DFT results

Crystal	Space group	Method	Result
Ni2SbTe	P-3m1	r2SCAN+rVV10	states at the Fermi level 0.58 per eV per atom
Ba2CdS3	Pnma	DFT (r2SCAN)	electron effective mass 0.68 electron masses
Ba₂GaBi₃	Pmm2, no. 25	r2SCAN+rVV10	field gradient Vzz (Ga) -4.54 ×10²¹ V/m²; field gradient's asymmetry (Ga) 0.89; quadrupole coupling size (Ga) 18.8 MHz; highest NQR line (Ga) 10.5 MHz
TaGeH	P-6m2, no. 187	DFT (r2SCAN)	bulk modulus 180 GPa